First-principles data

* Li4Ta3NbO12 [R3], at 600 K: r2SCAN phonon thermal conductivity 2.6 W/m·K, lattice contribution to thermal conductivity in the isotopically pure limit 2.6 W/m·K, lattice contribution to the thermal conductivity with 100 nm grains 2.3 W/m·K, thermal diffusivity due to phonons 0.70 mm²/s, isochoric volumetric heat capacity 3.63 MJ/(m³ K), heat-capacity-weighted anharmonic linewidth (% of frequency) 7.3
* tetragonal SnMnSr₂O₆ [P4/mmm, No. 123]: r2SCAN+U modulus of rigidity 110 GPa, E 273 GPa, Poisson's ratio (μ) 0.24, density 6.04 g cm⁻³, incompressibility K 173 GPa, A^U 0.02
* monoclinic InY₆Ge₂Te₃ [C2/m, No. 12]: r2SCAN+rVV10 calculated band gap including spin-orbit coupling 0.00 eV
* rhombohedral K₃Rb₄CsF₈ [R3̄m, No. 166]: r2SCAN shortest K–F distance 2.73 Å, shortest Rb–F distance 2.73 Å, shortest Cs–F distance 2.86 Å